DFT results

NaPdP in P2$_{1}$3 by DFT (r2SCAN) => net magnetic moment 0.00 μB/atom
Cr$_{2}$VS$_{3}$ in P6$_{3}$/mcm by DFT (r2SCAN) => largest atomic moment 3.40 μB, magnetisation 0.00 T, size of the spin polarisation at Fermi level 0.0 %, lead of parallel spins over the best other order -156.6 meV per magnetic atom
NbRuRhAl in P4mm by PET-OMat-S (machine-learned potential) => lowest optical phonon at the zone centre (negative if imaginary) 125.2 cm⁻¹
AcNpO4 in C2/m by DFT (r2SCAN) => formation energy -3.55 eV/atom
IrPtNiAl$_{3}$ in P4mm by PET-OMat-S (machine-learned potential) => elastic constant C44 99.04 GPa, Poisson's ratio (Hill average) 0.337, longitudinal speed of sound in a polycrystal 5.071 km/s, transverse speed of sound in a polycrystal 2.517 km/s, elastic Debye temperature 353.1 K
In3GaTe4 in Pm, sheet, 1 layer by PBE+D3(BJ) => cleavage energy 0.32 J/m2
LiY2CuTe4 in R3m by r2SCAN+rVV10 => net magnetic moment 0.00 μB/atom
TaNbC$_{2}$ in P4/mmm by DFT-PBEsol => bulk modulus 333 GPa
SCl2 in Aea2 by r2SCAN+rVV10 => calculated least direct gap 1.56 eV
normal spinel Li$_{2}$ZnCl$_{4}$ by DFT-PBE => shear modulus 15.2 GPa, Young's modulus 39 GPa
ScAlN$_{2}$ in R-3m by DFT-PBEsol => lattice constant a 3.032 Å, lattice constant c 14.68 Å, density 4.261 g/cm³, mean distance to the nearest neighbour 2.111 Å
NiAl$_{2}$ in Cmcm by DFT-PBEsol (remark: without LO-TO splitting) => highest zone-center phonon frequency 419 cm-1
Th$_{3}$IrC in Cmcm by DFT (r2SCAN) => density 12.75 g/cm³, energy above competing phases 55 meV/atom, cohesive energy 7.09 eV/atom, states at Fermi level 0.94 per eV per atom
ThCo$_{2}$Ni$_{3}$ in P6/mmm, double counting: fixed, kelvin: 600 by PBEsol+DMFT at 600 K with a fixed double counting, paramagnetic => paramagnet's gap by DMFT 0.0 eV, mass enhancement by DMFT 1.8, electronic heat capacity coefficient γ by DMFT, per formula unit 59.5 mJ/(mol K²), paramagnet's largest lasting local moment along one axis by DMFT 0.6 μB, largest instantaneous local moment along one axis by DMFT 1.52 μB
GeP in C2/m, sheet, thickness of 2 layers by PBE+D3(BJ) => cleavage energy 0.55 J/m2
LiNbO$_{2}$ in P6$_{3}$/mmc, under 4 GPa pressure by PET-MAD-S 1.6 (machine-learned potential) => mean lattice thermal conductivity at 300 K 17.92 W/(m K), lattice thermal conductivity across the c axis at 300 K 23.91 W/(m K), lattice thermal conductivity along the c axis at 300 K 5.950 W/(m K), mean lattice thermal conductivity at 300 K with a single isotope of each element 18.07 W/(m K)